Calculated properties

According to r²SCAN+rVV10, CuSH (space group P21) has a formation energy of -0.17 eV/atom.